[r²SCAN] Au1 Ge2 La1 Pd1 (P4/nmm), (100)-oriented surface, top layer Au1 Ge2 La1 Pd1, then Au1 Ge2 La1 Pd1: outer atoms move out from slab middle (La) = -0.15 Å, outer atoms move out from slab middle (Pd) = 0.01 Å, outer atoms move out from slab middle (Au) = 0.02 Å, outer atoms move out from slab middle (Ge) = 0.08 Å
[GGA-PBEsol] MnRh4Zn3 (Pmmm): plasma energy (carriers by spin, majority) = 2.7 eV, states at Fermi level (carriers by spin, majority) = 0.29 per eV per atom, electron phonon coupling lambda (carriers by spin, majority) = 0.26, transport electron phonon coupling (carriers by spin, majority) = 0.27, plasma energy (carriers by spin, minority) = 3.5 eV, states at Fermi level (carriers by spin, minority) = 0.22 per eV per atom
[r2SCAN+rVV10 with HSE06 band edges] hexagonal GaS(0001) grown on orthorhombic Sr3As4(010): valence offset (film less substrate) = -1.53 eV, conduction offset (film less substrate) = -0.38 eV
[TM] SrPd4In (F-43m), Co substituting for Pd, 1 in 16: density of states within about 0.4 eV of the Fermi level = 0.487 states/eV per atom, spin polarisation near the Fermi level = -13.20 %, net spin moment of the cell = 2.328 μB, largest spin moment on one atom = 1.875 μB
[HSE] Rh1 Ti2 (I4/mmm), uniaxially strained by -3% along [001]: volume = 14.8 Å³/atom
[r2SCAN+U+rVV10] Fe2 I8 Rb1 (C2/m): volume = 47.0 Å³/atom
[r²SCAN] ZrFe4Cu (F-43m): plasma frequency = 3.27 eV, rms Fermi velocity = 3.76 ×10⁵ m/s, resistivity times mean free path = 20.2 ×10⁻¹⁶ Ω m², spin polarisation of current = 46 %
[HSE] RbMnPaO5 (Cc): calculated least direct gap = 2.30 eV, calculated band gap with spin-orbit coupling = 2.17 eV
[r²SCAN] La1 Os1 Si3 (I4mm): resistivity at 300 K (a) = 38 μΩ cm, resistivity at 300 K (c) = 23 μΩ cm
[r2SCAN+rVV10] Bi1 Sb1 (R3m): exfoliation energy = 27.4 meV/Å², exfoliation energy = 234 meV/atom, exfoliation energy without relaxing the layer = 35.3 meV/Å², layer step in vacuum level = 0.63 eV
[r²SCAN] Hf2 Sb3 Zr3 (P63/mcm): Curie temperature = 95 K, mean field temperature = 130 K, Curie Weiss temperature = 130 K, magnon bandwidth = 210 meV
[r²SCAN] Ba2YIrO6 (Fm-3m): mean Bader charge (Ba) = 1.58 e, mean Bader charge (Y) = 2.17 e, mean Bader charge (Ir) = 2.06 e, mean Bader charge (O) = -1.23 e
[r2SCAN+rVV10] Co3 Si5 Ta1 (I-4m2): volume = 13.3 Å³/atom
[r2SCAN+rVV10] Bi1 La4 Sb2 (I-42d): quadrupole coupling size (Bi) = 140 MHz, highest NQR line (Bi) = 23.4 MHz, field gradient Vzz (Sb) = 7.63 ×10²¹ V/m², field gradient's asymmetry (Sb) = 0.25, quadrupole coupling size (Sb) = 100 MHz, highest NQR line (Sb) = 29.7 MHz
[r²SCAN] La6RuAg2 (P21/c): magnetisation = 0.030 T, spin polarisation at Fermi level = 3 %
[r²SCAN] Cu1 Ge2 La2 Ni1 (P-6m2): energy of formation = -0.75 eV/atom